First-principles data

With G0W0+BSE, we obtain for N1 O1 P1 in No. 9 an electron–hole binding energy of the lowest direct excitonic state of 1.688 eV, an E_opt (first bright exciton) of 6.850 eV and a real part of the complex refractive index at 589 nm with excitonic effects of 1.773.
Calculations on RbKZn2Sb2 (rubidium potassium zinc antimonide) in No. 164 with r2SCAN+rVV10 yield a c_v at 298 K of 0.291 J/g·K.
Calculations on Al2 S2 Se2 Sr1 in No. 66 with r2SCAN+rVV10 yield a shear elastic modulus of 24.7 GPa, an elastic modulus of 61.5 GPa, a Poisson's coefficient ν of 0.24, a density of 3.46 g/cm^3, an incompressibility K of 38.3 GPa and an elastic anisotropy (universal index) of 0.54.
Calculations on Ti4CuSnC2 (titanium copper tin carbide) in No. 187 with DFT (r2SCAN) yield an EFG tensor eigenvalue V_zz for Cu of -4.13 ×10²¹ V/m², a Cu-site field-gradient asymmetry parameter of 0.00, a magnitude of the Cu quadrupole coupling constant of 22.0 MHz, a highest ν_NQR(Cu) of 11.0 MHz, an EFG tensor eigenvalue V_zz for Sn of -28.9 ×10²¹ V/m² and a Sn-site field-gradient asymmetry parameter of 0.00.
Calculations on a neutral Ga vacancy in InGa3O6 in P-1 (site 2i at 0.11 0.17 0.71, Ga-rich) with DFT (r2SCAN) yield a defect formation energy of 9.22 eV.
Calculations on Ni3Cu5 in Cmmm with PET-OMat-S (machine-learned potential) yield a formation energy of 0.02 eV/atom.
With DFT (r2SCAN), we obtain for Rh2Pt4Sb (rhodium platinum antimonide) in No. 12 a ħω_p (intraband, unscreened) of 3.43 eV, an unscreened plasma energy (minimum over polarisation directions) of 2.52 eV, a lowest plasmon energy ħω_pl of 23.90 eV, a plasmonic figure of merit −ε′/ε″ at 633 nm of 0.47, an α_s (opaque sample) of 29 % and a visible transmittance T_vis at a film thickness of 10 nm of 17 %.
With r2SCAN+rVV10 with HSE06 band edges, we obtain for P-4m2 AlInP2(100) [zincblende (110)] on I-42d ZnSnAs2(110) (remark: not checked against measurements) a VBO (film − the substrate) of -0.88 eV and a CBO (film − the substrate) of 0.67 eV.
Calculations on 1L-Mo0.25W0.75Te2/1L-BiOBr with r2SCAN+rVV10 (remark: unreliable, as it has next to no gap) yield an interface binding energy of 13.71 meV Å⁻², a d_int of 3.674 Å and an interface dipole of 0.029 eV.
Calculations on BaLa3Mn4O12 in Im-3m with r2SCAN+U yield an EFG tensor eigenvalue V_zz for Ba of 0.00 ×10²¹ V/m², an EFG tensor eigenvalue V_zz for La of 5.90 ×10²¹ V/m², a La-site field-gradient asymmetry parameter of 0.00, a magnitude of the La quadrupole coupling constant of 29.4 MHz, a highest ν_NQR(La) of 6.30 MHz and an EFG tensor eigenvalue V_zz for Mn of 0.74 ×10²¹ V/m².
Calculations on WAlSi in Fdd2 with DFT (r2SCAN) yield an absorptive part ε_2 of the interband dielectric function averaged from 800 to 2500 nm of 5.6.
Calculations on CsO3 (cesium oxide) in No. 4 (on the lattice of RbO3) with optB86b-vdW yield an electronic density of states near the Fermi level (within about 0.2 eV) of 0.993 states/eV per atom.
Calculations on Ge2 O6 Ti1 in No. 15 with strained cells' levels (r2SCAN, without spin-orbit coupling) yield a hole deformation potential Ξ_h of 0.8 eV.
With DFT (r2SCAN), we obtain for Na2Cu2PuSe4 (sodium copper plutonium selenide) in No. 12 a mean Na Bader volume of 10.2 Å^3, a mean Cu Bader volume of 13.9 Å^3, a mean Pu Bader volume of 19.6 Å^3 and a mean Se Bader volume of 33.3 Å^3.
With DFT (r2SCAN), we obtain for GaRhMoO6 (gallium rhodium molybdenum oxide) in No. 102 an n-type DOS effective mass of 1.6 m_e, a conduction band effective density of states N_c at 300 K of 5.3e+19 cm⁻³, an energy of the next conduction band above the lowest one of 0.37 eV, a m_h* of 3.5 m_e, a valence band DOS mass of 13 m_e and a hole effective density of states (Nv) at 300 K of 1.2e+21 cm⁻³.
Calculations on CB electrons in Sr2CaP4 (strontium calcium phosphide) in No. 43 with HSE06 + SOC yield a 300 K Seebeck coefficient when doped to 1e+18 carriers per cubic centimeter of -506 uV/K, a 300 K Seebeck coefficient when doped to 1e+19 carriers per cubic centimeter of -314 uV/K, a 300 K Seebeck coefficient when doped to 1e+20 carriers per cubic centimeter of -148 uV/K and a 300 K Seebeck coefficient when doped to 1e+21 carriers per cubic centimeter of -48 uV/K.
With r2SCAN+U, we obtain for Mn3 Ni1 O24 P6 Sn2 in No. 1 an electron band mass of 22.00 m_e.
Calculations on Sc vacancy in SrSc2S4 in Pnma (site 4c at 0.06 0.25 0.39) with r2SCAN with HSE06 band edges (remark: further charges may be stable) yield a zero-phonon line for electron capture in charge state +1 of 1.17 eV and a classical nonradiative multiphonon (NMP) barrier for electron capture in charge state +1 of 0.00 eV.
With DFT (r2SCAN), we obtain for Ba2YbTaO6 in Fm-3m a density of 8.12 g/cm^3.
With DFT (r2SCAN), we obtain for Cd2Sb2O7 in Imma a K/μ of 1.98, a compressional wave velocity of 6.40 km/s, a shear sound velocity of 3.51 km/s, a mean sound speed of 3.91 km/s, a Debye temperature of 503 K and a minimum lattice thermal conductivity κ_min of 1.4 W/mK.
Calculations on MnGaGe in P4/nmm with PBEsol+DMFT at 600 K with a fixed double counting yield a magnetic-ion character at the poorer band edge in DMFT, set to 0 if gapless or if a wide band determines the gap of 0.00 % and an average long-lived magnetic moment of the Mn atoms from DMFT of 2.55 μB.
Calculations on ADP (NH6PO4) in No. 122 with DFT (r2SCAN) yield a pressure derivative of the band gap of 141 meV/GPa, a theoretical band-gap deformation potential dE_g/d ln V of -4.60 eV, a theoretical logarithmic volume derivative of the minimum direct bandgap of -4.74 eV and an incompressibility K of 32.7 GPa. As measured, it has a bulk modulus of 27.5 GPa (tetragonal, 298 K, Reuss value from single-crystal elastic constants).
Calculations on CB electrons in Rb2LiDyBr6 (rubidium lithium dysprosium bromide) in No. 225 with hybrid DFT (HSE06) yield a 300 K Seebeck coefficient when doped to 1e+18 carriers per cubic centimeter of -647 uV/K, a 300 K Seebeck coefficient when doped to 1e+19 carriers per cubic centimeter of -449 uV/K, a 300 K Seebeck coefficient when doped to 1e+20 carriers per cubic centimeter of -258 uV/K and a 300 K Seebeck coefficient when doped to 1e+21 carriers per cubic centimeter of -108 uV/K.
With r2SCAN+rVV10, we obtain for NaIn(IO3)4 in P21/c an elastic constant C11 of 110 GPa, an elastic constant C12 of 19.7 GPa, an elastic constant C13 of 26.4 GPa, an elastic constant C22 of 52.8 GPa, an elastic constant C23 of 36.1 GPa and an elastic constant C33 of 56.0 GPa.
With r2SCAN+rVV10 shifted to the HSE06 gap, we obtain for La3AuSiSe7 in P63 a refractive index at 589 nm (E ⊥ c) of 3.09 and a refractive index for 589 nm light polarised parallel to the c-axis of 2.97.
With DFT (r2SCAN), we obtain for MnRu6Si5 (manganese ruthenium silicide) in No. 65 a theoretical VBM–CBM gap of 0.00 eV.
With hybrid DFT (HSE06), we obtain for the point defect H_i in In2O3 glass (mean over sites, Fermi level at the valence band's top, against H2 molecules) (remark: this method failed its lab check; a learned potential made the glass) a formation energy in charge state +1 of -3.41 eV.
Calculations on Mg3Ag4Ga in Immm with DFT (r2SCAN) yield an electron occupation of the 4d subshell per silver atom of 9.9, an Ag 4d-band center vs. E_F (occupied states) of -5.23 eV, an electron occupation of the 4s subshell per gallium atom of 1.7, a Ga 4s-band center vs. E_F (occupied states) of -6.22 eV, an electron occupation of the 4p subshell per gallium atom of 3.3 and a Ga 4p-band center vs. E_F (occupied states) of -2.74 eV.
With r2SCAN + SOC, we obtain for V2Ru3Ge (vanadium ruthenium germanide) in No. 65 a spin-only saturation magnetization μ₀M_s of 0.10 T.
With r2SCAN+rVV10, we obtain for amorphous Si oxynitride with 78% N (remark: a learned potential made the glass) a harmonic phonon specific heat at 100 K of 0.169 J/g·K, a harmonic phonon specific heat at 150 K of 0.320 J/g·K, a harmonic phonon specific heat at 200 K of 0.460 J/g·K, a harmonic phonon specific heat at 250 K of 0.585 J/g·K, a harmonic phonon specific heat at 300 K of 0.690 J/g·K and a harmonic phonon specific heat at 400 K of 0.850 J/g·K.
Calculations on Sr2CaRuO6 (strontium calcium ruthenium oxide) in No. 14 with DFT (r2SCAN) yield a mean atoms-in-molecules (AIM) charge on Sr of 1.63 e, a mean atoms-in-molecules (AIM) charge on Ca of 1.55 e, a mean atoms-in-molecules (AIM) charge on Ru of 2.27 e and a mean atoms-in-molecules (AIM) charge on O of -1.18 e.
Calculations on N1 O2 Pa1 Sr1 in No. 140 with DFT (r2SCAN) yield an E_hull of 25 meV/atom, an E_coh of 6.71 eV/atom, a density of 7.58 g/cm^3 and a DFT+SOC formation energy of -2.995 eV/atom.